[HSEsol] Ce2Pd2Pb (P4/mbm, #127), (100) facet, d_slab = 3.9 Å: work function φ = 3.4 eV
[HSE06] BaGe2P2 (P42mc): calculated electronic band gap = 1.2 eV
[r2SCAN+U shifted to the HSE06 gap] K8Co3O8 (C2/m, #12): refractive index for 589 nm light polarised parallel to the b-axis = 1.62, principal refractive index at 589 nm (35° from a) = 1.77, refractive index at 589 nm at 18° to the c axis = 1.85
[rev-vdW-DF2] Ba4AsO2 (R-3m, #166): V/N = 32 A^3/atom